Simulation summary

formula & symmetry & system & theory & remark & result & experimental value \\
\hline
Zr10In3Sb3 & P-62m & - & r²SCAN+rVV10 & - & equilibrium crystal shape (ECS) elongation 1; Wulff shape flatness 1.04; area fraction of the dominant facet family in the Wulff shape 30 %; weighted surface energy of the Wulff shape 1.78 J m⁻²; nanoparticle formation energy (size 5 nm) -0.319 eV/atom; Wadell sphericity of the Wulff polyhedron 0.97 & - \\
CaNiAs & P-6m2 & - & r2SCAN meta-GGA & - & average net Bader charge per Ca atom 1.43 e; average net Bader charge per Ni atom -0.37 e; average net Bader charge per As atom -1.06 e & - \\
orthorhombic CsAuF$_4$ & Immm & - & r2SCAN meta-GGA & - & largest ω$_{LO}$ among the polar modes 627 cm⁻¹ & - \\
hexagonal V$_4$InC$_2$As & P$\bar{6}$m2 & - & DFT (PBEsol) & - & stiffness matrix element C33 318.4 GPa; stiffness matrix element C44 140.9 GPa; Poisson's ratio ν$_H$ in the Hill approximation 0.240; polycrystalline longitudinal sound velocity 7.011 km s⁻¹; v$_t$ (polycrystal) 4.102 km s⁻¹; Debye characteristic temperature from elastic data 587.6 K & - \\
tetragonal Hf$_4$ZrC$_4$ & I4/m & - & r2SCAN meta-GGA & - & hafnium 5d occupation number per atom 2.8; zirconium 4d occupation number per atom 2.8; mean energy of the filled zirconium 4d states measured from the Fermi level -2.71 eV; carbon 2p occupation number per atom 3.4; mean energy of the filled carbon 2p states measured from the Fermi level -3.19 eV & - \\
CsAgHfS3 & P21/m & - & HSE06 hybrid DFT & - & V/N 26.3 A^3/atom & - \\
tetragonal LiAlTiO$_4$(211) surface & P4$_3$22 & - & r2SCAN meta-GGA & - & specific surface energy 1.50 J m⁻² & - \\
AlNbO4 & I41md & - & MACE-MPA-0 (machine-learned potential) & - & V/N 10.7 A^3/atom & - \\
monoclinic Ga$_2$Te$_2$S & Cc & at 600 K & r²SCAN+rVV10 & - & frequency ω at which the normalized cumulative κ$_L$ of 100 nm grains reaches 50% 38 cm⁻¹; frequency ω at which the normalized cumulative κ$_L$ of 100 nm grains reaches 90% 72 cm⁻¹ & - \\
SrBi6V4O20 & P-1 & holes & r²SCAN + SOC & - & maximum PF/τ at room temperature 8.4 ×10¹⁰ W/(m K² s); maximum PF/τ at 600 K 8.0 ×10¹⁰ W/(m K² s); maximum PF/τ at 900 K 7.8 ×10¹⁰ W/(m K² s) & - \\
trigonal K$_2$Hg$_7$(10$\bar{1}$0) surface & P$\bar{3}$m1 & outermost layer Hg, subsurface K & r2SCAN meta-GGA & - & Hg surface-atom displacement along the outward normal, referenced to the slab center -0.18 angstrom & - \\
trigonal In$_5$AlAs$_6$ & P31m & Vac$_{\mathrm{As}}^{×}$ (site 1 of 3), 36-atom cell, from the pure elements & HSE06 hybrid DFT & doubtful: it includes the strain energy of another functional's geometry & formation enthalpy 3.38 eV & - \\
tetragonal Ca$_3$AlO$_4$F & I4/mcm & - & DFT (PBEsol) & - & hole effective mass (harmonic mean over directions) 1.802 m0 & - \\
TiN(001)/Si(001) interface with B substituted for Si & - & 1.35×10¹⁴ per cm² & r2SCAN meta-GGA & an idealized interface; this method failed its lab check & electron barrier height 0.72 eV; hole Schottky barrier height 0.06 eV & - \\
rhombohedral MgTiO$_3$ & R3c & on the lattice of MgSnO3 & HSE06+BSE & - & electron–hole binding energy of the lowest direct excitonic state 1.123 eV; lowest dipole-allowed exciton energy 4.049 eV; RI at 589 nm (incl. excitons) 2.215 & unstrained MgTiO3 (geikielite (hexagonal), R-3): refractive index = 2.19 (mean index) \\
SiPN3 & P21 & at 600 K & r2SCAN meta-GGA & - & phonon frequency at which cumulative κ$_{lat}$ reaches 50% of the total 126 cm⁻¹; phonon frequency at which cumulative κ$_{lat}$ reaches 90% of the total 301 cm⁻¹ & - \\
CuHg2AlSe4 & I-4 & - & HSE06 + SOC & - & intrinsic conductivity normalised by the relaxation time τ at 600 K 0.0015 ×10¹⁸ per Ω m s; intrinsic conductivity normalised by the relaxation time τ at 900 K 0.040 ×10¹⁸ per Ω m s & - \\
monoclinic KAcPdO$_3$ & C2/m & - & r2SCAN meta-GGA & - & energy above hull (E$_{hull}$) 0.0 meV/atom; E$_{coh}$ 4.98 eV/atom; density 6.91 g/cc; E$_{form}$ (SOC) -2.143 eV/atom & - \\
tetragonal Zr$_2$PdS$_4$ & I4$_1$/amd & Se$_{\mathrm{S}}$, 1 in 16 & DFT (PBEsol) & - & substitution energy 0.51 eV & - \\
MnAl(001)/AcOBr(001) junction & - & - & r²SCAN+rVV10 & this method failed a lab check: work of separation & interface separation energy 0.44 J m⁻² & - \\
tetragonal BeCdSi$_2$P$_4$ & I$\bar{4}$ & n-type conduction & HSE06 + SOC & - & thermopower S with 1e+18 carriers/cm³ at room temperature -518 μV K⁻¹; thermopower S with 1e+19 carriers/cm³ at room temperature -322 μV K⁻¹; thermopower S with 1e+20 carriers/cm³ at room temperature -142 μV K⁻¹; thermopower S with 1e+21 carriers/cm³ at room temperature -43 μV K⁻¹ & - \\
LaZnSi & P-6m2 & +3% biaxial strain in the (0001) plane & r2SCAN meta-GGA & - & calculated band gap 0.00 eV & - \\
tetragonal NiRhAl$_2$ & P4/mmm & - & r2SCAN meta-GGA & - & width of the energy range where the principal components of Re ε differ in sign 0.00 eV; average interband ε₂ between 800 and 2500 nm 28 & - \\
tetragonal CaCoCuSi$_2$ & I$\bar{4}$m2 & - & RPA@PBEsol & doubtful: it includes the strain energy of another functional's geometry & heat of formation -0.37 eV/atom & - \\